First-principles data

Compound; Space group; Functional; Result
NbCo3B2; P6/mmm; r²SCAN; "EFG tensor eigenvalue V_zz for Nb -7.38 ×10²¹ V/m²; Nb quadrupolar asymmetry parameter η_Q 0.00; magnitude of C_Q(Nb) 57.1 MHz; position of the highest-frequency peak in the niobium NQR spectrum 9.51 MHz; EFG tensor eigenvalue V_zz for Co -0.66 ×10²¹ V/m²; Co quadrupolar asymmetry parameter η_Q 0.15"
La3Mg3AuTl2; P-62m; r²SCAN; "EFG tensor eigenvalue V_zz for La 7.07 ×10²¹ V/m²; La quadrupolar asymmetry parameter η_Q 0.69; magnitude of C_Q(La) 35.2 MHz; position of the highest-frequency peak in the lanthanum NQR spectrum 7.17 MHz; EFG tensor eigenvalue V_zz for Mg -0.17 ×10²¹ V/m²; Mg quadrupolar asymmetry parameter η_Q 0.15"
Sr2CaPd4In3; P-4m2; r²SCAN; "EFG tensor eigenvalue V_zz for Sr 1.22 ×10²¹ V/m²; Sr quadrupolar asymmetry parameter η_Q 0.89; magnitude of C_Q(Sr) 9.01 MHz; position of the highest-frequency peak in the strontium NQR spectrum 1.40 MHz; EFG tensor eigenvalue V_zz for Ca 3.00 ×10²¹ V/m²; Ca quadrupolar asymmetry parameter η_Q 0.00"
NaTl(BF4)2; P-3; r²SCAN; "EFG tensor eigenvalue V_zz for Na -0.33 ×10²¹ V/m²; Na quadrupolar asymmetry parameter η_Q 0.00; magnitude of C_Q(Na) 0.833 MHz; position of the highest-frequency peak in the sodium NQR spectrum 0.416 MHz; EFG tensor eigenvalue V_zz for Tl 0.45 ×10²¹ V/m²; Tl quadrupolar asymmetry parameter η_Q 0.00"